DFT results

Within r2SCAN, hexagonal LaNiAsO₆ [#188] is found to have a unit cell volume of 215.3 Å³ and a number of formula units Z of 2.
Within PBEsol, orthorhombic ScAg₅ [#38] is found to have a volume of the conventional unit cell of 207.0 Å³ and a number of formula units Z of 2.
Within r²SCAN+rVV10, cubic CaIn₃N₄ [#215] is found to have a conventional cell volume (8 atoms) of 130.1 Å³.
Within PBEsol, MoPt2-type VPt₂ [#71] is found to have a conventional cell volume of 85.04 Å³ and a number of atoms in the cell of 6.
monoclinic KFe₂TaSe₄ [#8] was studied in r²SCAN+rVV10, where its unit cell volume equals 458.4 Å³ and its number of atoms in the cell equals 16.
Within vdW-DF-cx, Pt3S2 [R-3m] is found to have a cell volume V (hexagonal axes, Z = 3) of 305.6 Å³.
Within r2SCAN, Li2TaSbO6 [P2/c] is found to have a unit cell volume (Z = 2) of 219.2 Å³.
cubic Zn₃CdS₄ [#215] was studied in MACE-MPA-0 (machine-learned potential), where its cell volume V equals 172.8 Å³, its number of formula units Z equals 1 and its volume per atom equals 21.60 Å³.